Simulation summary

BaCaNbO6Ti (Pmmm) by MACE-MPA-0 (machine-learned potential) => cell volume V 131.2 Å³, number of atoms in the cell 10
Nb10Pd2TaTi3 (Pmmm) by PET-MAD-S 1.6 (machine-learned potential) => volume of the unit cell 277.3 Å³, number of atoms in the cell 16, volume per atom 17.33 Å³
AuCaGa3 (Cmcm) by DFT (r2SCAN) => unit cell volume (20 atoms) 395.8 Å³
KAgO (I4/mmm) by PET-OMAD-S (machine-learned potential) => volume of the unit cell (24 atoms) 518.3 Å³
GeTiZn2 (C2/m) by r2SCAN+D3(BJ)-ATM => volume of the conventional unit cell (8 atoms) 116.1 Å³, volume per atom 14.51 Å³
HfTa2O6 (P-3m1) by DFT-PBEsol => unit cell volume (9 atoms) 91.71 Å³
AlAs4Ga2In (Pm) by PET-OMAD-S (machine-learned potential) => volume of the unit cell 192.4 Å³, number of atoms in the cell 8
BaO6SrZr2 (Fm-3m) by MACE-MPA-0+D3(BJ) (machine-learned potential) => unit-cell volume (40 atoms) 594.5 Å³
Ga2InN6Sc3 (P3m1) by DFT (r2SCAN) => unit-cell volume (Z = 1) 162.7 Å³, volume per atom 13.56 Å³
B3BeHfNb3 (Pmm2) by DFT (r2SCAN) => volume of the conventional unit cell (Z = 1) 97.76 Å³
Sn5SeTe4 (C2/m) by DFT-PBE => unit cell volume 636.4 Å³, number of atoms in the cell 20
S7SeSn2Ta2 (P3m1) by rVV10 => cell volume V 265.8 Å³, number of atoms in the cell 12, volume per atom 22.15 Å³